DFT results

According to HSEsol, BaHfTe₃ (space group #62) has a total spin moment of 0.00 μB per formula unit.
At the r²SCAN+rVV10 level, cesium plutonyl chloride (Cs₂PuO₂Cl₄) (space group #12) (remark: the magnetic order is undecided) shows a net moment of 2.00 μB per formula unit.
According to N12, Fe₆GaSi (space group #187) (remark: another spin order may be lower) has a total magnetic moment of 12.04 μB/formula unit.
According to r²SCAN, GdKO₁₂P₄ (space group #15) has a net magnetic moment of 7.00 μB/formula unit.
At the r²SCAN level, Cr₄LiMn₃O₁₂ (space group #204) (remark: another spin order may be lower) shows a net magnetic moment of 22.0 μB/formula unit.
At the r²SCAN level, MnNi₂Ta (space group #119) shows a magnetic moment of 3.4 μB per formula unit.
At the r²SCAN level, Ga₇Li₂ (space group #8) shows a total magnetic moment per formula unit of 0.00 μB.
At the r²SCAN level, CFInN₂ (space group #65) shows a magnetic moment of 0.00 μB per formula unit.